Q: What does OFR2 give for IrSn2 in Fm-3m?
A: The volume of the conventional unit cell is 255.4 Å³ and the number of formula units Z is 4.

Task: estimate the DFT-PBE result for AlBP2 in P3m1.
Answer: volume of the conventional unit cell (Z = 1) 64.57 Å³